First-principles data

crystal & symmetry & case & functional & E$_{ads}$(O) from r2SCAN [eV] \\
\hline
CoNiPt & P2/m & (001) surface, slab: large & r2SCAN & 1.15 \\